Compound, Space group, System, Method, Remark, Result
BiNi2ScO6, R3, -, r2SCAN+U, -, electron effective mass for density of states calculations 0.53 m_0; NC (300 K) 9.8e+18 cm^-3; gap to the next-higher conduction band in the same spin channel 2.68 eV; separation between the spin-up and spin-down conduction band minima 0.00 eV; mh 5.1 m_0; effective hole mass for density of states calculations 13 m_0
GaIrNiSc, I-4m2, -, r2SCAN meta-GGA, -, unscreened Drude plasma frequency ħω_p 4.97 eV; minimum unscreened ħω_p over polarizations 2.59 eV; lowest plasmon energy ħω_pl 14.87 eV; plasmonic quality factor −ε1/ε2 at 633 nm 0.02; total solar absorptance of an opaque surface 42 %; fraction of daylight transmitted by a 10-nm-thick film 30 %
Ca3Ga2N4, C2/m, -, r2SCAN shifted to the HSE06 gap, -, zero-frequency electronic refractive index 2.31; ε∞ 5.32; 589 nm refractive index 2.47; zero-frequency electronic birefringence Δn(0) 0.236; birefringence (λ = 589 nm) 0.285; direct absorption onset at α = 1 μm⁻¹ 2.35 eV
Ti6ScInN2, P4/mmm, -, DFT-LDA, "doubtful: the average over energy may be far from the value at the Fermi level itself, and can even change the other way", DOS within ~0.2 eV of EF 0.952 states/eV per atom
hexagonal V2AlC(10-10) on a cubic ScPdSb(110) substrate, -, -, r2SCAN+rVV10, this method failed a lab check: work of separation, work of separation per unit area 1.50 J/m2
ClK3OS3W, Pca2_1, -, r2SCAN+rVV10, -, ⟨V_Bader⟩(K) 20.7 Å^3; ⟨V_Bader⟩(W) 14.2 Å^3; ⟨V_Bader⟩(O) 16.6 Å^3; ⟨V_Bader⟩(S) 35.5 Å^3; ⟨V_Bader⟩(Cl) 36.4 Å^3
Rb3ZrS3, C2/m, -, r2SCAN+rVV10, -, CBM effective mass 0.74 m_0
Bi3Te4, R-3m, "2D sheet, 2-layer slab", r2SCAN+D3(BJ), -, mean nearest-neighbour (NN) spacing 3.102 Å; thickness excluding van der Waals radii 24.09 Å; mean interlayer distance 13.37 Å
Ca2CdP2, Cmc2_1, -, r2SCAN meta-GGA, -, principal component of the electric field gradient at the cadmium site 5.93 ×10²¹ V/m²; EFG asymmetry parameter η at the Cd site 0.59
cubic PdCu3(110) contact to cubic CdTe(110), -, -, r2SCAN+rVV10 with HSE06 band edges, this method failed a lab check: a barrier's change between two metals on one substrate, Schottky barrier to the conduction band 0.231 eV; Schottky barrier to the valence band 1.06 eV
HfIrPtZn, I-4m2, -, r2SCAN meta-GGA, -, density of states at the Fermi level with spin-orbit coupling 0.27 per eV per atom; cohesive energy with SOC 5.64 eV/atom
Ag7Zn2, P-62m, -, r2SCAN meta-GGA, -, modulus of elasticity in shear 28.6 GPa; Young's modulus of elasticity 78.5 GPa; Poisson coefficient 0.37; ρ 9.83 g/cm3; B 103 GPa; universal elastic anisotropy index 0.54
Fm-3m Pd(100) on C2/c Lu2SiO5(11-1), -, -, r2SCAN+rVV10, this method failed a lab check: work of separation, work of separation per unit area 1.29 J/m2
CrCsPuS3, Cmcm, -, r2SCAN+rVV10, -, calculated Eg (with SOC) 0.00 eV
MgHg6Se5Te2, R3m, -1.6% biaxial strain in the (0001) plane, r2SCAN meta-GGA, -, lowest optical-branch frequency at the BZ center (negative for an imaginary mode) 13.06 cm⁻¹
"CdSTe (Te fraction 0.625)/CdSeTe (Te fraction 0.125) heterojunction, pseudomorphic on Hg0.375Zn0.625Te(001)", -, -, HSE06+SOC, -, electron barrier from the first layer into the second layer -0.285 eV; hole barrier from the first layer into the second layer 0.271 eV; calculated Eg(first layer) 1.210 eV; calculated Eg(second layer) 1.196 eV